DFT results

Within r2SCAN, hexagonal Ba$_{5}$In$_{3}$Ga$_{2}$Sn in P$\bar{6}$m2, No. 187 is found to have a Ba 5d partial density of states at the Fermi level per eV per Ba atom of 0.24, an In 5s partial density of states at the Fermi level per eV per In atom of 0.017, an In 5p partial density of states at the Fermi level per eV per In atom of 0.20, a Ga 4s partial density of states at the Fermi level per eV per Ga atom of 0.022, a Ga 4p partial density of states at the Fermi level per eV per Ga atom of 0.35 and a Sn 5s partial density of states at the Fermi level per eV per Sn atom of 0.003.
cubic V$_{3}$Fe in Pm$\bar{3}$n, No. 223 was studied in BEEF-vdW, where its calculated electronic band gap equals 0.00 eV.
Within r2SCAN, hexagonal MoNi$_{7}$ in P$\bar{6}$m2, No. 187 (remark: metallic, and in good metals electrons carry most of the heat) is found to have a K/G of 2.68, a longitudinal sound velocity v$_{L}$ of 6.08 km s⁻¹, a sound velocity v$_{T}$ (shear mode) of 3.04 km s⁻¹, an average sound speed v$_{avg}$ of 3.41 km s⁻¹, a characteristic Debye temperature Θ of 456 K and a minimum lattice thermal conductivity κ$_{min}$ of 1.4 W/m·K.
Within r2SCAN+SOC, Sr2PdF6 in Cmce (remark: The holes are so heavy that they may hop rather than move in bands, which the calculation assumes) is found to have a Seebeck coefficient α at 900 K without doping of -216 μV K⁻¹.
A neutral vacancy on the Pt sublattice (VPt) (site 3 of 4) in orthorhombic ordered PtGe$_{0.5}$Si$_{0.5}$ in Pmc2$_{1}$, No. 26 (32-atom cell) was studied in r2SCAN+SOC, where its density of states N(E) averaged over approximately E$_{F}$ ± 0.4 eV equals 0.259 states/eV per atom.
Within HSEsol, tetragonal Na$_{2}$CuAsS$_{4}$ in I$\bar{4}$2m, No. 121 is found to have a calculated electronic band gap of 2.00 eV.
Within r2SCAN, tetragonal Pd$_{7}$AuGa$_{2}$ in I4/mmm, No. 139 is found to have an optical absorption per unit volume of a small spherical particle in water between 400 and 700 nm of 19 μm²/μm³ and an optical absorption per unit volume of a small spherical particle in water between 700 and 1350 nm of 5.5 μm²/μm³.
tetragonal La$_{5}$Ni$_{2}$Cu in I4/mcm, No. 140 was studied in r2SCAN, where its (ρλ)_max (worst transport axis) equals 25.5 ×10⁻¹⁶ Ω m² and its charge-current spin polarization P$_{j}$ equals -1 %.
a Cu$_{2}$SnTe$_{3}$(121)/ScAlN$_{2}$(100) [wurtzite (11-20)] junction was studied in r2SCAN+rVV10, where its minimum distance across the interface d$_{min}$ equals 2.12 angstrom and its potential step due to the interface dipole equals 2.63 eV.
Within HSE06, the (010) surface of Cu3POSe3 in Cm (ending in CuPOSe over Cu, from the bulk band edges) is found to have a surface electron affinity (EA) of 4.40 eV.
orthorhombic Mg$_{3}$TaRh$_{4}$ in Pmmm, No. 47 was studied in r2SCAN, where its real permittivity ε′ at 633 nm equals 0.99 and its ε″(633 nm) equals 21.
Ni4AuAl3 in P4/mmm was studied in r2SCAN, where its length of lattice vector a equals 3.913 angstrom and its c lattice constant equals 6.412 angstrom.